{"compound": "AlSnF5", "space_group": "P4", "method": "a switching path (energies and Berry phases in r2SCAN)", "intrinsic coercive field [MV/cm]": 27.6}
{"compound": "Ge2P2S6", "space_group": "Pc", "method": "a switching path (energies and Berry phases in r2SCAN+rVV10)", "intrinsic coercive field [MV/cm]": 32.4}